Simulation summary

Formula  Symmetry  Method  Ideal shear strength of the (001) planes along a [GPa]  Shear strain at the peak stress [%]
Ti2MnMgO6  R3  r2SCAN+U  8.0  20